DFT results

| Crystal | Symmetry | System | Method | Mean isomer shift against CaSnO3 or SnO2 [mm/s] |
|---|---|---|---|---|
| InSn5Te6 | C2/m | 119Sn Mössbauer spectrum | r2SCAN+rVV10 | 3.41 |
| Ba1 Mg1 Sn6 | P4/mmm, No. 123 | 119Sn Mössbauer resonance | r2SCAN | 2.37 |
| Mn1 S5 Sb1 Sn2 | Cmc2_1, No. 36 | 119Sn Mössbauer resonance | r2SCAN+rVV10 | 3.30 |
| InSn3Se4 | P4/mmm | 119Sn Mössbauer spectrum | r2SCAN+rVV10 | 3.66 |
| Cl6 K3 Sn1 | R-3, No. 148 | 119Sn Mössbauer resonance | r2SCAN+rVV10 | 2.51 |